DFT results

Formula  Space group  Functional  Result
Mg2ZnO3  P-3m1  PBEsol  cell volume V (Z = 1) 56.83 Å³; volume per atom 9.472 Å³
Sr2SSe  P4/mmm  PET-OMAD-S (machine-learned potential)  unit-cell volume 112.9 Å³; number of formula units Z 1; volume per atom 28.23 Å³
Cs3H2Br  P-3m1  r2SCAN  cell volume V (Z = 1) 227.5 Å³
Pd3Pb  Pm-3m  r2SCAN  unit cell volume (Z = 1) 67.79 Å³
Cu3Au-type TiIr3  -  r2SCAN  unit cell volume (Z = 1) 57.11 Å³
triclinic RaSr3Ca4Co4(PO4)8  No. 1  r2SCAN+U  cell volume (Z = 1) 669.8 Å³; volume per atom 12.88 Å³
Re5Al  Cmmm  PBEsol  unit-cell volume 174.3 Å³; number of formula units Z 2; volume per atom 14.52 Å³
CdZnSn2O6  R3  SevenNet-0 (machine-learned potential)  unit-cell volume (hexagonal axes) 381.7 Å³; number of atoms in the cell 30
monoclinic Hf2NiS4  No. 8  PBEsol  unit cell volume 255.9 Å³; number of formula units Z 2
orthorhombic KZnScTe3  No. 63  r2SCAN+rVV10  cell volume V (Z = 4) 728.9 Å³
monoclinic ordered Cd0.25Zn0.75Se0.25Te0.5S0.25  No. 6  PBEsol  unit-cell volume (8 atoms) 205.1 Å³
tetragonal MgZr2Nb5  No. 123  r2SCAN  unit cell volume 158.8 Å³; number of atoms in the cell 8; volume per atom 19.85 Å³